formula, space group, theory, result
TaNiAl₂, No. 139, PBEsol, unit cell volume (Z = 2) 114.8 Å³
AgGa₅Te₈, No. 111, PET-OMat-S (machine-learned potential), unit cell volume 454.3 Å³; number of formula units Z 1; volume per atom 32.45 Å³
ordered Ge₀.₂₅Si₀.₇₅O₂, No. 10, PBEsol, unit cell volume (12 atoms) 98.80 Å³; volume per atom 8.233 Å³
L21 Co₂MnGa, -, r2SCAN, unit cell volume (Z = 4) 183.0 Å³; volume per atom 11.44 Å³
ScPd₂Ga₄, No. 166, HSE12s, "unit cell volume (hexagonal axes, Z = 3) 352.1 Å³"
Ta₃InC₂S₂, No. 166, r2SCAN, unit cell volume (hexagonal axes) 375.1 Å³; number of atoms in the cell 24
CsPbIClBr, No. 47, PBE+D3, unit cell volume 216.8 Å³; number of atoms in the cell 5; volume per atom 43.37 Å³
FeCl₂F₆, No. 148, LDA, "unit cell volume (hexagonal axes, Z = 3) 347.4 Å³"
MgZn₆Al₂, No. 71, r2SCAN, unit cell volume 283.9 Å³; number of atoms in the cell 18; volume per atom 15.77 Å³
ordered In₀.₅Ga₀.₅Se, No. 156, SevenNet-0+D3(BJ) (machine-learned potential), unit cell volume 217.6 Å³; number of atoms in the cell 8; volume per atom 27.20 Å³
LaTa2Ir2, I4/mmm, PET-MAD-S 1.6 (machine-learned potential), unit cell volume 211.8 Å³; number of formula units Z 2
hcp tantalum, -, PET-MAD-S 1.6 (machine-learned potential), unit cell volume (2 atoms) 37.01 Å³
Ce₃Ga₃Ge₂O₁₀S₃, No. 190, LDA, unit cell volume 622.0 Å³; number of atoms in the cell 42; volume per atom 14.81 Å³
SrPdAs, No. 194, r2SCAN+SOC, unit cell volume 142.4 Å³; number of atoms in the cell 6
H₂CdO₂, No. 164, r2SCAN+D3(BJ), unit cell volume (Z = 1) 48.69 Å³; volume per atom 9.738 Å³
MnCrNbO₆, No. 102, r2SCAN+U, unit cell volume (Z = 2) 185.9 Å³
La₅NiSb₃O₁₆, No. 2, PBE+U, unit cell volume 348.5 Å³; number of atoms in the cell 25
Ge₃Se₅O, No. 1, HSE06, unit cell volume 230.8 Å³; number of formula units Z 1; volume per atom 25.65 Å³
PtNi₃SiGe₃, No. 6, PBEsol, unit cell volume (Z = 1) 108.8 Å³
CaMn₂O₄, No. 88, r2SCAN+U+rVV10, unit cell volume 320.9 Å³; number of atoms in the cell 28; volume per atom 11.46 Å³
Rb₄OCl₂, No. 139, LDA, unit cell volume (14 atoms) 434.0 Å³
Co₆GeSi₅, No. 25, SevenNet-l3i5 (machine-learned potential), unit cell volume 136.4 Å³; number of formula units Z 1
BaGa₂As₂O₇, No. 155, r2SCAN+rVV10, unit cell volume (hexagonal axes) 613.4 Å³; number of atoms in the cell 36; volume per atom 17.04 Å³
Sr₂Ca₂Mg₂Sb₃As, No. 8, SOGGA, unit cell volume 586.9 Å³; number of formula units Z 2
YBeSi, No. 194, r2SCAN, unit cell volume (6 atoms) 105.2 Å³
Cs4HgP2, R-3m, HSE06, "unit cell volume (hexagonal axes, 21 atoms) 959.5 Å³; volume per atom 45.69 Å³"
SrAg₂BiF₈, No. 2, r2SCAN, unit cell volume (Z = 1) 181.0 Å³; volume per atom 15.08 Å³
strontium oxide (SrO), No. 194, r2SCAN, unit cell volume 67.68 Å³; number of atoms in the cell 4
GaAlO₃, No. 160, PBEsol+D3, unit cell volume (hexagonal axes) 156.1 Å³; number of atoms in the cell 15; volume per atom 10.41 Å³
Ge₂SeTe, No. 8, SevenNet-l3i5 (machine-learned potential), unit cell volume 208.6 Å³; number of formula units Z 2; volume per atom 26.08 Å³
distrontium iridium tetroxide (Sr₂IrO₄), No. 139, CHGNet 0.3.0 (machine-learned potential), unit cell volume (14 atoms) 200.0 Å³; volume per atom 14.28 Å³
ordered ZnS₀.₇₅Se₀.₁₂₅Te₀.₁₂₅, No. 160, PET-OMat-S (machine-learned potential), unit cell volume (hexagonal axes) 1040 Å³; number of atoms in the cell 48